{"formula": "R-3m MgAl2Se4(0001) on P213 RuSi(100)", "xc": "r²SCAN+rVV10 with HSE06 band edges", "valence band discontinuity ΔEv (positive if higher in MgAl2Se4) [eV]": -1.04, "conduction band discontinuity ΔEc (positive if higher in MgAl2Se4) [eV]": 0.219}
{"formula": "NaInSe2(10-14) [R-3m]/Li2Te(111) [Fm-3m] junction", "xc": "r²SCAN+rVV10 with HSE06 band edges", "valence band discontinuity ΔEv (positive if higher in NaInSe2) [eV]": -0.66, "conduction band discontinuity ΔEc (positive if higher in NaInSe2) [eV]": -1.80}
{"formula": "In6S7(001) [P21/m]/BaTiO3(210) [P4mm] junction", "xc": "r²SCAN+rVV10 with HSE06 band edges", "valence band discontinuity ΔEv (positive if higher in In6S7) [eV]": 1.58, "conduction band discontinuity ΔEc (positive if higher in In6S7) [eV]": -1.00}
{"formula": "Gd2O3(110) [Ia-3]/LiB3O5(100) [Pna21] junction", "xc": "r²SCAN+rVV10 with HSE06 band edges", "remark": "4f levels left out", "valence band discontinuity ΔEv (positive if higher in Gd2O3) [eV]": 1.57, "conduction band discontinuity ΔEc (positive if higher in Gd2O3) [eV]": -1.46}